| Crystal | Symmetry | System | lab value | Functional | Formation energy [eV/atom] |
|---|---|---|---|---|---|
| TlVOBr3Cl | No. 1 | - | - | rVV10 | -1.39 |
| CaMg2Zn | Cmcm | - | - | DFT-r2SCAN | -0.11 |
| Sn3Pb3S2Te4 | Pm | - | - | MACE-MPA-0 (machine-learned potential) | -0.39 |
| LaRu4P12 | No. 204 | - | - | PBE+D3 | -0.79 |
| HgSc2SeTe3 | P1 | - | - | PET-OMat-S (machine-learned potential) | -0.81 |
| Mo3Cr3B4 | No. 38 | - | - | DFT-r2SCAN | -0.37 |
| NbFe4Al8 | I4/mmm | - | - | DFT-r2SCAN | -0.30 |
| ordered In2Te0.25Se0.25S0.5 | No. 25 | (2,2) superlattice | - | DFT-PBEsol | -0.26 |
| Sr2LaSi4 | Immm | - | - | DFT-r2SCAN | -0.59 |
| HfSnSe2Te2 | No. 164 | - | - | r²SCAN+rVV10 | -0.80 |
| TaAgAl2 | No. 123 | - | - | DFT-r2SCAN | -0.13 |
| wurtzite HgS | P63mc | - | HgS (phase not stated): formation enthalpy -58.2 kJ/mol (298 K) | r²SCAN+rVV10 | -0.20 |